Calculated properties

compound; space group; case; theory; remark; result
CsAlP2Se4S3; C2; -; r2SCAN+rVV10; -; "me* (DOS) 4.1 m0; conduction band effective density of states Nc at 300 K 2.1e+20 cm^-3; splitting between the lowest and second-lowest conduction bands 0.23 eV; hole effective mass 3.7 m0; density of states effective mass of holes 4.4 m0; valence-band effective DOS at 300 K 2.3e+20 cm^-3"
AgMo6Se8; R-3; -; r2SCAN meta-GGA; -; "electric field gradient Vzz at Ag -11.4 ×10²¹ V/m²; EFG asymmetry (Ag) 0.00; electric field gradient Vzz at Mo 2.50 ×10²¹ V/m²; EFG asymmetry (Mo) 0.23; magnitude of CQ(Mo) 1.33 MHz; position of the highest-frequency peak in the molybdenum NQR spectrum 0.395 MHz"
(100)-oriented Sr2BiV3O11 surface; P-1; outermost layer O, subsurface O, from the bulk band edges; r2SCAN meta-GGA; -; surface IP 6.87 eV
(-212)-oriented CoAuF6 surface; P-1; outermost layer a half layer of F, subsurface a half layer of F and F; r2SCAN+U+rVV10; -; "occupied surface-state energy referenced to the valence band top 0.23 eV; direction-averaged surface stress (tensile positive) 0.2 N/m"
Na2AgAuO2; Fmmm; -; G0W0 with spin-orbit coupling; -; theoretical band-gap energy 2.76 eV
NaW2O5(AsO4); P212121; molybdenum-for-arsenic substitution (Mo_As); HSE06 hybrid DFT; further charges may be stable; "(+/0) thermodynamic transition level above the valence band edge 3.20 eV; (+/0) thermodynamic transition level below the conduction band edge 0.02 eV"
boron monoselenide (BSe); P-3m1; -; DFT-LDA; -; lowest optical-branch frequency at the BZ center (negative for an imaginary mode) 127.5 cm-1
Na2TlPS4; I-42m; -; r2SCAN+SOC; doubtful; mh* (harmonic average over directions) 0.766 m0
BeAs2; P21/c; -; r2SCAN meta-GGA; -; "rigidity modulus 52.6 GPa; Young's modulus (Y) 127 GPa; negative ratio of transverse to axial strain 0.20; mass per unit volume 4.56 g/cc; incompressibility K 71.1 GPa; universal anisotropy index A^U 0.20"
CdZnSe2; I-42d; -; r2SCAN with spin–orbit coupling; -; "Seebeck tensor component Saa at 900 K without doping -523 uV/K; Seebeck tensor component Scc at 900 K without doping -517 uV/K"
MnGaAm2O6; P21/c; -; r2SCAN+U; -; net magnetization 0.80 μ_B/atom
cesium indium pyrophosphate (CsInP2O7); P21/c; -; r2SCAN meta-GGA; -; specific heat capacity at constant volume cV (T = 298 K) 0.439 J/g·K